compound; space group; method; result
ordered Si₀.₅Sn₀.₅; R3̄m, #166; PBE; unit cell volume (hexagonal axes, 12 atoms) 332.9 Å³
RbKAuSb; P2₁/m, #11; BEEF-vdW; unit cell volume (Z = 2) 306.8 Å³